Ca2CuNSe (space group P4/mmm, no. 123) / r²SCAN shifted to the HSE06 gap / refractive index at long wavelengths: 2.53 / electronic permittivity: 6.39 / refractive index at 589 nm: 2.78 / birefringence at long wavelengths: 0.092 / birefringence at 589 nm: 0.292 / onset of direct absorption at 1 per μm: 2.31 eV
Hf3O12Sr4Zr (space group P-1, no. 2) / r2SCAN meta-GGA / nearest neighbours (Hf–O): 2.08 Å / nearest neighbours (Zr–O): 2.10 Å / nearest neighbours (Sr–O): 2.52 Å